Calculated properties

crystal, space group, case, functional, remark, result
wurtzite OZn, "P63mc, No. 186", Mg-for-Zn substitution adjacent to a H interstitial defect, HSE06, -, net spin moment (charge +1) 0 μB
4H-CSi, -, As-for-Si substitution adjacent to a H interstitial defect, HSE06, -, net spin moment (charge +2) 0 μB; net spin moment (charge 0) 0 μB
diamond cubic Si, Fd-3m, vacancy of Si next to interstitial F, HSE06, another spin is within 0.1 eV, net spin moment (charge -1) 2 μB